Compound, Symmetry, Method, Entropy at 298.15 K [J/(mol K)]
rhombohedral GaCdSbSe, No. 160, PET-OMAD-S (machine-learned potential), 163.40